Simulation summary

Formula	Symmetry	Functional	Result
tetragonal ScBa$_{2}$O$_{4}$	No. 139	SevenNet-l3i5 (machine-learned potential)	unit cell volume 241.1 Å³; number of formula units Z 2
Pb4S3Se	R-3m	PBEsol	unit cell volume (hexagonal axes) 630.0 Å³; number of atoms in the cell 24
rock-salt radium selenide	No. 225	r2SCAN+rVV10	unit cell volume (Z = 4) 315.1 Å³
triclinic As$_{18}$H$_{16}$S$_{22}$	No. 2	r2SCAN+rVV10	unit cell volume 1197 Å³; number of atoms in the cell 56
cubic nickel monoaluminide (NiAl)	No. 198	r2SCAN	unit cell volume 95.92 Å³; number of atoms in the cell 8
rhombohedral TaAl$_{2}$LiO$_{6}$	No. 148	PBEsol	unit cell volume (hexagonal axes, 30 atoms) 305.8 Å³
LuCu4Rh3(SO4)8	C2/m	HSE06	unit cell volume 1332 Å³; number of formula units Z 2
tetragonal Ni$_{15}$Mn$_{4}$Hf	No. 123	r2SCAN	unit cell volume 229.6 Å³; number of atoms in the cell 20; volume per atom 11.48 Å³